First-principles data

double perovskite UNiSr₂O₆ by r2SCAN+U → b-axis hole effective mass 1.0 m_0, effective mass of holes in the a direction 1.6 m_0, hole effective mass m_h* normal to the (001) plane 3.9 m_0
tetragonal Sn₂Rh₂TiHfLi₂ (space group #115) by r²SCAN → effective mass of holes in the a–b plane 0.89 m_0, m_h* along c 1.1 m_0
triclinic Bi₂Ca₂O₅ (space group #2) by r²SCAN → hole effective mass at 19° from the normal to the ac plane 3.7 m_0, effective mass of holes at 41° to the bc-plane normal 5.3 m_0, hole effective mass at 25° from the c axis 16 m_0
monoclinic C₁₃H₈Br₃CuN₂O (space group #7) by r2SCAN+rVV10 → effective mass of holes in the a direction 2.3 m_0
monoclinic Cr₂LaKO₈ (space group #14) by r²SCAN → m_h* along c 4.7 m_0
rhombohedral Bi₂S₃O₁₂ (space group #167) by r²SCAN → effective mass of holes in the a–b plane 1.4 m_0, m_h* along c 2.1 m_0
triclinic WGdO₄Br (space group #2) by r²SCAN → effective mass of holes in the a direction 0.40 m_0
monoclinic ErHo₂Li₃Se₆ (space group #12) by r²SCAN → hole effective mass m_h* normal to the (001) plane 0.36 m_0, effective mass of holes in the a direction 1.8 m_0, b-axis hole effective mass 1.8 m_0
trigonal CrInCu₂O₄ (space group #164) by r2SCAN+U → effective mass of holes in the a–b plane 2.2 m_0, m_h* along c 5.7 m_0
trigonal C₇H₁₀Cl₃NO₄ (space group #144) by r2SCAN+rVV10 → m_h* along c 21 m_0
rhombohedral C₆H₃₈B₂MgN₁₈ (space group #148) by r2SCAN+rVV10 → effective mass of holes in the a–b plane 6.5 m_0, m_h* along c 15 m_0
Na4LaNp3Se8 (space group R-3m) by r2SCAN+rVV10 → effective mass of holes in the a–b plane 0.96 m_0, m_h* along c 26 m_0
C18H30O2 (space group P-1) by r2SCAN+rVV10 → m_h* at 4° from [11̄0] 1.9 m_0, m_h* at 5° from [110] 3.3 m_0
Rb2Cu2PaTe4 (space group C2/m) by r2SCAN+rVV10 → b-axis hole effective mass 49 m_0
C13H12ClNO (space group P-1) by r2SCAN+rVV10 → hole effective mass at 14° from the c axis 3.1 m_0, hole effective mass at 12° from the normal to the ac plane 3.5 m_0, effective mass of holes at 9° to the bc-plane normal 25 m_0
Cs2Bi2ZnSe5 (space group Pnma) by r2SCAN+rVV10 → m_h* along c 0.80 m_0, b-axis hole effective mass 0.94 m_0, effective mass of holes in the a direction 18 m_0
beta-SbO₂ by r²SCAN → m_h* at 14° from [101̄] 0.82 m_0, m_h* at 29° from [101] 4.3 m_0, b-axis hole effective mass 6.4 m_0
trigonal Zn₂FeCaH₈ (space group #147) by r²SCAN → effective mass of holes in the a–b plane 6.2 m_0, m_h* along c 12 m_0
monoclinic Cu₂GeO₃ (space group #9) by r²SCAN → hole effective mass m_h* at 14° from the (001) normal 2.4 m_0, effective mass of holes at 14° to the a-axis 3.5 m_0
triclinic Gd₂SiO₇C (space group #2) by r²SCAN → m_h* at 18° from [111] 2.2 m_0, m_h* at 10° from [11̄0] 7.1 m_0, hole effective mass at 17° from the c axis 22 m_0
monoclinic IrSbP (space group #14) by r²SCAN → m_h* at 6° from [101̄] 0.24 m_0, b-axis hole effective mass 0.40 m_0, m_h* at 7° from [101] 1.3 m_0
monoclinic KAl₂O₆P (space group #15) by r²SCAN → hole effective mass m_h* at 20° from the (001) normal 4.9 m_0, effective mass of holes at 20° to the a-axis 6.5 m_0, b-axis hole effective mass 19 m_0
trigonal V₂ScRb₃O₈ (space group #164) by r²SCAN → effective mass of holes in the a–b plane 3.5 m_0, m_h* along c 3.3 m_0
rhombohedral Ac₂GeI₂ (space group #166) by r2SCAN+rVV10 → effective mass of holes in the a–b plane 0.63 m_0, m_h* along c 21 m_0
monoclinic PdF₄ (space group #13) by r2SCAN+rVV10 → effective mass of holes at 3° to the a-axis 3.5 m_0, b-axis hole effective mass 4.0 m_0, hole effective mass m_h* at 3° from the (001) normal 5.8 m_0
NaUI4Cl2 (space group C2) by r2SCAN+U → m_h* at 3° from [101] 1.0 m_0, m_h* at 2° from [101̄] 7.5 m_0, b-axis hole effective mass 33 m_0
triclinic RbLiSeO₃·2H₂O (space group #1) by r²SCAN → effective mass of holes at 2° to the a-axis 1.7 m_0, m_h* at 12° from [011̄] 23 m_0
triclinic MoRb₂BrCl₆ (space group #1) by r2SCAN+U+rVV10 → effective mass of holes at 14° to the bc-plane normal 4.5 m_0, m_h* at 12° from [011̄] 7.8 m_0, m_h* at 23° from [11̄1̄] 21 m_0
BaVOF4 (space group Pca21) by r2SCAN+U → m_h* along c 48 m_0
NaLiPo (space group P4/nmm) by r2SCAN+rVV10 → effective mass of holes in the a–b plane 0.45 m_0, m_h* along c 1.6 m_0
Pb3Cd3(BO3)4 (space group P63/m) by r²SCAN → effective mass of holes in the a–b plane 10 m_0, m_h* along c 0.99 m_0
monoclinic Ti₂BaTeO₈ (space group #12) by r²SCAN → m_h* at 19° from [101̄] 1.6 m_0, b-axis hole effective mass 1.9 m_0, m_h* at 12° from [101] 41 m_0